At the r2SCAN+rVV10 level, Sr4PCl5 (space group Immm) shows a formation energy relative to the convex hull of 28 meV atom⁻¹, a crystal binding energy relative to isolated atoms of 4.32 eV/atom and a density of 3.11 g/cc. At the DFT (r2SCAN) level, Pb7STe6 (space group C2/m, monoclinic) shows a cell parameter a of 15.15 Å, a b-axis length of 4.568 Å, a unit-cell parameter c of 13.68 Å, a density of 7.928 g/cc, a nearest-neighbor distance averaged over all atoms of 3.167 Å and a conventional unit-cell parameter β of 95.91 deg. At the r2SCAN+U level, Ca2CuSb2O8 (space group C2/m, monoclinic) (remark: the magnetic order is undecided) shows a net magnetization of 0.08 μB per atom. According to DFT (PBEsol), La6As2SbBi3 (space group C2/m, monoclinic) (at 1.5 GPa) has a DOS near E_F (about ±0.4 eV) of 0.242 states/eV per atom. At the r2SCAN+U level, MnAl2AsO8 (space group Cmmm, orthorhombic) shows a bare plasma frequency ω_pl of 1.53 eV, a Fermi velocity v_F (rms) of 1.84 ×10⁵ m/s, a ρ_0 × λ of 40.6 ×10⁻¹⁶ Ω m², a minimum plasma frequency of 1.06 eV, a plasma frequency along the direction where it is highest of 1.96 eV and a resistivity × MFP along the best axis of 25.9 ×10⁻¹⁶ Ω m². At the r2SCAN with HSE06 band edges level, P vacancy in Be2Ge2AsP3 (space group C2) (site 2b at 0 0.78 0.5) shows an unpaired-electron count n_unp at a net charge of +1 of 0.00, an unpaired-electron count n_unp at a net charge of 0 of 1 and an unpaired-electron count n_unp at a net charge of -1 of 0.00. At the r2SCAN+rVV10 level, C4H4ON2S (space group P-1, triclinic) shows a VB1–VB2 splitting of 0.00 eV. According to r2SCAN+rVV10, the gallium tin telluride GaSnTe (space group R-3m, rhombohedral) has a formation enthalpy of -0.20 eV/atom. At the r2SCAN+SOC level, holes in Sn2GeF6 (space group P-1) shows a peak τ-scaled power factor σS²/τ at room temperature of 10 ×10¹⁰ W/(m K² s), a peak τ-scaled power factor σS²/τ at 600 K of 19 ×10¹⁰ W/(m K² s) and a peak τ-scaled power factor σS²/τ at 900 K of 23 ×10¹⁰ W/(m K² s). According to r2SCAN+rVV10, C13H18F3NO4 (space group P2_1, monoclinic) has a formation energy relative to the convex hull of 271 meV atom⁻¹, a crystal binding energy relative to isolated atoms of 4.56 eV/atom and a density of 1.55 g/cc. At the DFT (r2SCAN) level, the (110) surface of Zn2Ge3O8 (space group C2/m) (ending in O over O and Zn) shows an energy of filled surface states above the top of the valence band of 0.19 eV and a scalar surface stress ½ Tr f (positive if tensile) of 1.7 N/m. At the r2SCAN+U level, CrHfNbO6 (space group P42nm) shows a formation enthalpy of -3.11 eV/atom.